compound	symmetry	theory	E_hull [meV per atom]	cohesive energy per atom [eV per atom]	mass density [g/cm³]
monoclinic As1 B1 P1 Rb3	Cc, no. 9	r²SCAN+rVV10	0.0	3.09	3.14